As3LuZr2 [Fmmm] | DFT-r2SCAN | bulk modulus 110 GPa